a-Al19.7B17.1Si7O30.4N25.9
functional: r2SCAN+rVV10
remark: a learned potential made the glass
longitudinal acoustic velocity: 8.18 km s⁻¹
v_T: 4.52 km s⁻¹

hafnium indium carbide MAX phase
functional: optB88-vdW
longitudinal elastic wave velocity: 4.76 km s⁻¹
transverse speed of sound: 2.85 km s⁻¹
Debye temperature θ_D: 360 K
measured: Debye temperature 330 K (211 MAX phase, calorimetric)

a-B20.6Si16.2O63.2
functional: r2SCAN+rVV10
remark: a learned potential made the glass
longitudinal acoustic velocity: 4.78 km s⁻¹
v_T: 2.79 km s⁻¹